Formula & Symmetry & Theory & Result \\
\hline
Hg5S3SeTe & R3m & PBE+D3 & volume of the unit cell (hexagonal axes) 848.2 Å³; number of atoms in the cell 30 \\
ZrTa2Mo3C6 & P2/m, no. 10 & MACE-MPA-0 (machine-learned potential) & unit cell volume (Z = 1) 133.5 Å³ \\
AlGaS5 & I-4 & DFT (PBEsol) & cell volume V 280.8 Å³; number of atoms in the cell 14 \\
YSc2In2N5 & Cm, no. 8 & MACE-MPA-0 (machine-learned potential) & unit cell volume (20 atoms) 255.3 Å³ \\